Computed values

r2SCAN+U predicts that GdMn$_{3}$V$_{4}$O$_{12}$ (space group R$\bar{3}$, No. 148) has a magnetic moment of 27.0 μB/formula unit.
r2SCAN gives tulameenite (FePt$_{2}$Cu) a magnetic moment of 0.00 μB/formula unit.
r2SCAN gives Fe2Be (space group I4/mcm) a magnetic moment per formula unit of 4.9 μB.
r2SCAN gives Zr$_{2}$TiInN (space group P4/mmm, No. 123) a net moment of 0.00 μB/formula unit.
r2SCAN predicts that Dy3Mn2Co7 (space group R-3m) (remark: 4f moments left out) has a total magnetic moment of 15.46 μB per formula unit.
revPBE gives PrNi$_{5}$ (space group P6/mmm, No. 191) (remark: 4f moments left out) a total spin moment per formula unit of 1.57 μB.
r2SCAN gives SrYO(BO$_{3}$) (space group Pnma, No. 62) a net moment of 0.00 μB/formula unit.
r2SCAN predicts that C15 TiFe$_{2}$ has a total magnetic moment per formula unit of 3.38 μB.
r2SCAN-L predicts that RbMoSO$_{6}$ (space group P312, No. 149) (remark: another spin order may be lower) has a net magnetic moment of 1.00 μB per formula unit.
r2SCAN gives ThRh$_{2}$Ge$_{2}$ (space group I4/mmm, No. 139) a total spin moment per formula unit of 0.00 μB.
r2SCAN gives NiCo$_{3}$Fe$_{2}$O$_{8}$ (space group C2/m, No. 12) a total spin moment per formula unit of 5.00 μB.
WC predicts that CoAg (space group R-3m) (remark: another spin order may be lower) has a magnetic moment per formula unit of 1.74 μB.